DFT results

When Ni9Cu2Ga in P4/mmm is calculated with DFT (r2SCAN), the N_3d(E_F) of Ni in states/(eV·Ni atom) is 0.77, the N_3d(E_F) of Cu in states/(eV·Cu atom) is 0.27, the N_4s(E_F) of Ga in states/(eV·Ga atom) is 0.11 and the N_4p(E_F) of Ga in states/(eV·Ga atom) is 0.18.

We ran DFT (r2SCAN) on Mg2P4PbSi in I-4 and found that its calculated min. direct gap is 1.533 eV.

We ran hybrid DFT (HSE06) on AuGa2Ta in P4/mmm and found that its average DOS within approximately ±0.2 eV of the Fermi level is 0.227 states/eV per atom and its mean magnitude of the group velocity on the Fermi surface is 7.407 10⁵ m/s.

We ran vdW-DF on GeMg4O5 in I4/mmm (under an applied pressure of 5 GPa) and found that its calculated VBM–CBM gap is 0.00 eV.

When Sc2HfNbN4 in P2/m is calculated with DFT (r2SCAN), the Hf-site V_zz is -2.76 ×10²¹ V/m², the EFG asymmetry parameter η at the Hf site is 1, the magnitude of the Hf quadrupole coupling constant is 225 MHz, the highest ν_NQR(Hf) is 43.0 MHz, the Nb-site V_zz is 1.50 ×10²¹ V/m² and the EFG asymmetry parameter η at the Nb site is 0.85.

We ran DFT (r2SCAN) on AgCa3Si3 in C2/m and found that its product of resistivity and electron mean free path along the least favourable axis is 185 ×10⁻¹⁶ Ω m².

When Cs2MnSnTe4 in Fddd is calculated with r2SCAN+rVV10, the Pugh ratio (K/G) is 2.29, the speed of sound (longitudinal) is 2.12 km s⁻¹, the sound velocity v_T (shear mode) is 1.11 km s⁻¹, the mean acoustic wave velocity is 1.25 km s⁻¹, the T_Debye is 108 K and the glass limit of κ_lat is 0.20 W m-1 K-1.

When monoclinic GaTe in C2/m (+3% uniaxial strain along [010]) is calculated with r2SCAN+D3(BJ), the lowest ω_opt(Γ) (< 0 if imaginary) is 40.51 cm-1.

When Im-3m Li (111) grown on P63/mmc Be (0001) is calculated with r2SCAN+rVV10, the separation work is 2.03 J/m^2, the smallest cross-interface atomic separation is 2.21 angstrom and the contact potential difference is -2.50 eV.

We ran DFT (r2SCAN) on Fe7Se8 in P3121 and found that its energy above the convex hull is 105 meV atom⁻¹, its cohesive energy is 3.84 eV/atom and its theoretical density is 6.16 g/cm3.

We ran DFT (r2SCAN) on Cr and Sn on each other's sites in Ru2CrSn in Fm-3m (charge: 0) and found that its antisite pair formation energy (nearby sites) is 1.61 eV.

We ran r2SCAN+SOC on electrons in rock-salt BaSe in Fm-3m and found that its Seebeck coefficient at 300 K and a carrier concentration of 1e+18 cm⁻³ is -497 μV K⁻¹, its Seebeck coefficient at 300 K and a carrier concentration of 1e+19 cm⁻³ is -302 μV K⁻¹, its Seebeck coefficient at 300 K and a carrier concentration of 1e+20 cm⁻³ is -126 μV K⁻¹ and its Seebeck coefficient at 300 K and a carrier concentration of 1e+21 cm⁻³ is -32 μV K⁻¹.